DFT results

| Crystal | Space group | System | Method | Remark | Result | measured |
|---|---|---|---|---|---|---|
| AgCuAl₂S₄ | #121 | +0.5% isotropic strain within the (001) plane | DFT-r2SCAN | - | hole conductivity effective mass (directional harmonic mean) 0.710 m₀; total energy per atom referenced to zero strain 0.263 meV atom⁻¹; average in-plane stress (tensile positive) 0.457 GPa | - |
| ScAsO4 | Cmmm | - | DFT-r2SCAN | - | hole conductivity effective mass (directional harmonic mean) 1.817 m₀ | - |
| BaBi2Se4 | R-3m | - | vdW-DF3-opt1 | - | hole conductivity effective mass (directional harmonic mean) 0.303 m₀ | - |
| delafossite CuGaO2 | R-3m | - | TPSS | doubtful | hole conductivity effective mass (directional harmonic mean) 1.847 m₀ | - |
| zinc-blende CdS | F-43m | - | DFT (LDA) | - | hole conductivity effective mass (directional harmonic mean) 0.253 m₀ | CdS (phase not stated): hole mass = 0.8 m_e (weighted average) |
| LiIn₂AlCl₆ | #225 | - | DFT (LDA) | - | hole conductivity effective mass (directional harmonic mean) 0.705 m₀ | - |
| RbBaHgAs | #216 | - | LDA (VWN) | - | hole conductivity effective mass (directional harmonic mean) 0.446 m₀ | - |
| InGa3Se4 | Cm | - | DFT (LDA) | - | hole conductivity effective mass (directional harmonic mean) 0.198 m₀ | - |
| LaPtSbO₆ | #149 | - | DFT-HSE06 | doubtful | hole conductivity effective mass (directional harmonic mean) 2.152 m₀ | - |
| PN₂Cl₅ | #1 | - | HSE06+D3(BJ) | doubtful | hole conductivity effective mass (directional harmonic mean) 5.705 m₀ | - |
| C₁₀H₁₂P₂O₄ | #2 | - | SOGGA11 | doubtful | hole conductivity effective mass (directional harmonic mean) 2.788 m₀ | - |
| CsTaAs₂O₈ | #12 | +0.5% isotropic strain within the (010) plane | DFT-HSE06 | doubtful | hole conductivity effective mass (directional harmonic mean) 4.209 m₀ | - |
| CsCl-type CaO | - | under 4 GPa | WC | - | hole conductivity effective mass (directional harmonic mean) 0.700 m₀ | - |
| KLaSeTe | R3m | - | DFT (LDA) | - | hole conductivity effective mass (directional harmonic mean) 0.526 m₀ | - |
| Sr₂YFeO₆ | #225 | - | DFT-PBEsol | not the ground state; doubtful: the gap is so narrow that the bands may be inverted | hole conductivity effective mass (directional harmonic mean) 1.314 m₀ | - |
| SnHg₃S₄ | #215 | - | rSCAN | - | hole conductivity effective mass (directional harmonic mean) 0.953 m₀ | - |
| SrCu₂S₂ | #139 | - | PBEsol+D3 | - | hole conductivity effective mass (directional harmonic mean) 1.185 m₀; G_VRH 34.08 GPa; Young's modulus (Voigt–Reuss–Hill average) 90.26 GPa; C11 164.1 GPa; C12 39.77 GPa | - |
| IAtCl₂ | #2 | - | DFT (LDA) | - | hole conductivity effective mass (directional harmonic mean) 1.123 m₀ | - |
| AgScSe₂ | #156 | with the lattice vectors of AgAlSe₂ | MVS | - | hole conductivity effective mass (directional harmonic mean) 0.338 m₀ | - |
| CaSnO3 | R-3 | -4.5% biaxial strain in the (0001) plane | PBEsol+D3(BJ) | - | hole conductivity effective mass (directional harmonic mean) 2.237 m₀ | - |
| BiFe₂F₉ | #150 | - | optB88-vdW | not the ground state | hole conductivity effective mass (directional harmonic mean) 1.311 m₀; maximum site-projected spin moment 4.184 μB | - |
| Mg₅CdHg₂Se₈ | #8 | - | DFT-r2SCAN | - | hole conductivity effective mass (directional harmonic mean) 0.325 m₀; ΔE_mix vs. R3m Cd₃HgSe₄ and R3m Mg₃HgSe₄ 0.390 meV atom⁻¹ | - |
| SrLaAgS₃ | #12 | - | PBEsol+D3(BJ) | - | hole conductivity effective mass (directional harmonic mean) 0.476 m₀ | - |
| CaTiSnO₅ | #15 | - | r2SCAN+D3(BJ)-ATM | - | hole conductivity effective mass (directional harmonic mean) 1.904 m₀ | - |